Computed values

With PBE, we obtain for Lu2TaW2Si4 (P21/c) a net magnetic moment of 0.00 μB/atom. With r2SCAN, we obtain for Re3OsN (P-3m1) a net magnetic moment of 0.00 μB/atom. Calculations on potassium cyanate (KOCN) (Pnma) with PBEsol yield a net magnetic moment of 0.00 μB/atom. Calculations on MgCdSi2As4 (I-4) with HSEsol yield a net magnetic moment of 0.00 μB/atom. Calculations on Tl2MnPdF6 (P4/mmm) with r2SCAN+U yield a net magnetic moment of 0.00 μB/atom. Calculations on SrAl2 (Imma) with r2SCAN yield a net magnetic moment of 0.00 μB/atom. With HSE06, we obtain for KTlSe (P4/nmm) a net magnetic moment of 0.00 μB/atom. Calculations on Y3Si2O6Cl5 (C2/m) with r2SCAN yield a net magnetic moment of 0.00 μB/atom. With PBE, we obtain for La2NiCuZn4 (Amm2) a net magnetic moment of 0.00 μB/atom. Calculations on CsAgAlF6 (C2/c) with r2SCAN yield a net magnetic moment of 0.00 μB/atom. Calculations on Ru4Co3 (R-3m) with r2SCAN yield a net magnetic moment of 1.01 μB/atom. Calculations on Lu2PdN2 (I4/mmm) with r2SCAN yield a net magnetic moment of 0.00 μB/atom. With BEEF-vdW, we obtain for YbCuSb (P63/mmc) a net magnetic moment of 0.00 μB/atom. With r2SCAN, we obtain for Mg3CAs (Pm-3m) (remark: the magnetic order is undecided) a net magnetic moment of 0.11 μB/atom. With r2SCAN, we obtain for TaRuGe (Pnma) a net magnetic moment of 0.00 μB/atom. With r2SCAN, we obtain for PtAl (I4/m) a net magnetic moment of 0.00 μB/atom. Calculations on AuO (P42/mmc) with r2SCAN yield a net magnetic moment of 0.00 μB/atom. Calculations on Rb2V5O10 (P1) with r2SCAN+U (remark: the magnetic order is undecided) yield a net magnetic moment of 0.41 μB/atom. With r2SCAN, we obtain for Ni4CoO4(PO4) (I-4m2) a net magnetic moment of 0.29 μB/atom. With r2SCAN+rVV10, we obtain for AsTeI (C2/m) a net magnetic moment of 0.00 μB/atom. Calculations on BaMg2CoH7 (P3m1) with r2SCAN+rVV10 yield a net magnetic moment of 0.04 μB/atom. Calculations on Fe3Co4Al (R-3m) with r2SCAN yield a net magnetic moment of 1.87 μB/atom. With PBE, we obtain for HfTaO3(BO3) (P21) a net magnetic moment of 0.00 μB/atom. With r2SCAN, we obtain for melilite-type Ca2CoSi2O7 a net magnetic moment of 0.00 μB/atom.